{"formula": "Sc₃Rh₄Al", "sg": "No. 123", "xc": "DFT (r2SCAN)", "unit cell volume [Å³]": 125.2, "number of formula units Z": 1}
{"formula": "MoSnO₄", "sg": "No. 65", "xc": "SevenNet-0 (machine-learned potential)", "unit cell volume [Å³]": 148.7, "number of formula units Z": 2}
{"formula": "ZrW₂AlC₂", "sg": "No. 194", "xc": "PET-OMAD-S (machine-learned potential)", "unit-cell volume (12 atoms) [Å³]": 154.1}
{"formula": "antifluorite Na₂Te", "xc": "DFT (r2SCAN)", "volume of the unit cell (12 atoms) [Å³]": 385.8}
{"formula": "Cs₂RbVCl₆", "sg": "No. 2", "xc": "r²SCAN+U", "volume of the unit cell [Å³]": 328.0, "number of formula units Z": 1, "volume per atom [Å³]": 32.80}
{"formula": "Fe3NiSb7As", "sg": "Pm", "xc": "PET-OMat-S (machine-learned potential)", "cell volume (12 atoms) [Å³]": 241.0}
{"formula": "Na₂Cd₃Se₂S₂", "sg": "No. 35", "xc": "PET-OMAD-S (machine-learned potential)", "unit-cell volume [Å³]": 468.6, "number of formula units Z": 2}
{"formula": "Cs₂Se₂S", "sg": "No. 36", "xc": "r²SCAN+rVV10", "cell volume V (Z = 4) [Å³]": 732.0, "volume per atom [Å³]": 36.60}
{"formula": "Cd₂SnPbPSb₃", "sg": "No. 1", "xc": "HSEsol+SOC", "unit cell volume [Å³]": 254.7, "number of formula units Z": 1}
{"formula": "Mn₂Pd₃Ag₆", "sg": "No. 12", "xc": "DFT (PBEsol)", "unit-cell volume [Å³]": 342.6, "number of formula units Z": 2}
{"formula": "PtSn₄", "sg": "No. 68", "xc": "SevenNet-l3i5 (machine-learned potential)", "cell volume [Å³]": 495.0, "number of atoms in the cell": 20}
{"formula": "ZnCoP2S6", "sg": "P21", "xc": "r²SCAN+rVV10", "unit-cell volume (20 atoms) [Å³]": 387.6}
{"formula": "YAg4In", "sg": "F-43m", "xc": "DFT (r2SCAN)", "cell volume V (24 atoms) [Å³]": 480.2}
{"formula": "In₂Ga₃P₂As₃", "sg": "No. 44", "xc": "PET-OMat-S (machine-learned potential)", "volume of the unit cell (20 atoms) [Å³]": 496.3}
{"formula": "Ca₃MgGe₅O₁₄", "sg": "No. 150", "xc": "DFT (r2SCAN)", "cell volume V [Å³]": 281.1, "number of formula units Z": 1}
{"formula": "AlCrNi₂C", "sg": "No. 123", "xc": "DFT (r2SCAN)", "unit cell volume [Å³]": 54.29, "number of atoms in the cell": 5}
{"formula": "Ca₂CdAsBi", "sg": "No. 36", "xc": "r²SCAN+D3(BJ)-ATM", "unit cell volume (Z = 4) [Å³]": 562.4}
{"formula": "Nd₃Pt₃Sb₄", "sg": "No. 220", "xc": "r²SCAN+rVV10", "cell volume [Å³]": 969.2, "number of atoms in the cell": 40}
{"formula": "K₂TlIn", "sg": "No. 216", "xc": "DFT (PBE)", "unit-cell volume [Å³]": 550.9, "number of atoms in the cell": 16}
{"formula": "Sc₄Nb₃VSi₄", "sg": "No. 121", "xc": "MACE-MPA-0 (machine-learned potential)", "volume of the conventional unit cell [Å³]": 431.0, "number of formula units Z": 2}
{"formula": "Sn4Pb2SiC", "sg": "I-4", "xc": "DFT (LDA)", "unit-cell volume [Å³]": 422.4, "number of formula units Z": 2}
{"formula": "Ca₆SiGeO₂", "sg": "No. 225", "xc": "BEEF-vdW", "conventional cell volume [Å³]": 856.2, "number of atoms in the cell": 40}
{"formula": "CrTe3", "sg": "P-1", "xc": "r²SCAN+rVV10", "cell volume V (16 atoms) [Å³]": 466.7}
{"formula": "Zr₄TiGa", "sg": "No. 123", "xc": "DFT (PBEsol)", "cell volume V [Å³]": 120.3, "number of formula units Z": 1}
{"formula": "Cs₂Sc₂Bi₂S", "sg": "No. 139", "xc": "DFT (r2SCAN)", "volume of the unit cell (14 atoms) [Å³]": 498.6}
{"formula": "LuHfN₂", "sg": "No. 141", "xc": "DFT (PBEsol)", "cell volume V (Z = 4) [Å³]": 192.5}
{"formula": "langbeinite-type Tl₂Cd₂(SO₄)₃", "xc": "vdW-DF-cx", "unit cell volume [Å³]": 1098, "number of formula units Z": 4, "volume per atom [Å³]": 14.45}
{"formula": "Fr₃PaF₈", "sg": "No. 139", "xc": "DFT (r2SCAN)", "unit cell volume [Å³]": 564.0, "number of atoms in the cell": 24}
{"formula": "Ca₂Ir₂GaGe", "sg": "No. 99", "xc": "DFT (r2SCAN)", "volume of the conventional unit cell [Å³]": 123.8, "number of atoms in the cell": 6}
{"formula": "Zr2S", "sg": "P-3m1", "xc": "r²SCAN+SOC", "unit cell volume (3 atoms) [Å³]": 60.99, "volume per atom [Å³]": 20.33}
{"formula": "Sc4Os3In", "sg": "Cmmm", "xc": "DFT (r2SCAN)", "unit cell volume [Å³]": 282.4, "number of atoms in the cell": 16}
{"formula": "SrCaMgH₆", "sg": "No. 156", "xc": "WC", "cell volume (9 atoms) [Å³]": 99.42}